crystal  symmetry  method  remark  result
La₂ScAl₃O₉  Cmmm  PBE  -  unit cell volume 320.6 Å³; number of atoms in the cell 30
LiAgCrO₄  Cmcm  r2SCAN  -  unit cell volume (Z = 4) 343.8 Å³
BiSb₃  R3̄m  r2SCAN  -  unit cell volume (hexagonal axes) 790.3 Å³; number of formula units Z 6
SnGe₅  P3m1  PET-MAD-S 1.6 (machine-learned potential)  -  unit cell volume 150.5 Å³; number of atoms in the cell 6
MgHgGe₂As₄  I4̄  r2SCAN  -  unit cell volume (16 atoms) 399.5 Å³
cubic PbTiO3  Pm-3m  CHGNet 0.3.0 (machine-learned potential)  -  unit cell volume (5 atoms) 62.82 Å³
PdIn  P2₁3  CHGNet 0.3.0 (machine-learned potential)  -  unit cell volume 148.4 Å³; number of atoms in the cell 8; volume per atom 18.55 Å³
Au4Cu3Li  I4/mmm  r2SCAN  -  unit cell volume 232.8 Å³; number of atoms in the cell 16
half-Heusler TiCoSb  F-43m  r2SCAN+D4  -  unit cell volume 199.0 Å³; number of atoms in the cell 12
CsIF2  R-3m  PBEsol  -  unit cell volume (hexagonal axes, Z = 3) 387.1 Å³; volume per atom 32.26 Å³
YScBrCl2  C2/m  r2SCAN+rVV10  -  unit cell volume 537.2 Å³; number of formula units Z 4
V₅Ag₇  C2/m  PET-OMat-S (machine-learned potential)  -  unit cell volume 391.5 Å³; number of atoms in the cell 24; volume per atom 16.31 Å³
Mg₆MnGa₂  P6̄2m  PBEsol  not the ground state  unit cell volume 170.8 Å³; number of formula units Z 1
B2 CoAl  Pm3̄m  MACE-MPA-0 (a learned potential that was trained on PBE), at its own relaxed structure and not DFT's  -  unit cell volume (2 atoms) 23.14 Å³
CdSnSTe  I4̄m2  PET-OMAD-S (machine-learned potential)  -  unit cell volume (Z = 4) 404.1 Å³
Li₄OI₂  I4/mmm  r2SCAN+D4  -  unit cell volume (14 atoms) 259.7 Å³
Ni₉CdIn₂  P3̄m1  HISS  doubtful: the cell isn't fully relaxed  unit cell volume (Z = 1) 172.6 Å³; volume per atom 14.39 Å³
hexagonal CrSi₂  -  LDA  -  unit cell volume 101.4 Å³; number of formula units Z 3
Bi₃Ga₂RhO₉  P3̄  HSE06+D3  -  unit cell volume 423.9 Å³; number of atoms in the cell 30
SiSe₂  P6₂22  SevenNet-l3i5 (machine-learned potential)  -  unit cell volume (Z = 3) 301.7 Å³; volume per atom 33.52 Å³
ilmenite TiFeO₃  -  HISS  -  unit cell volume (hexagonal axes, Z = 6) 311.8 Å³
SrMn₂P₄  Fddd  PBE  -  unit cell volume 966.6 Å³; number of formula units Z 8; volume per atom 17.26 Å³
Rh₃Co₄Ti  Pmm2  PBEsol  -  unit cell volume (Z = 1) 97.50 Å³; volume per atom 12.19 Å³
ordered Sn₀.₂₅Si₀.₇₅  P4̄m2  PBE  -  unit cell volume (4 atoms) 95.63 Å³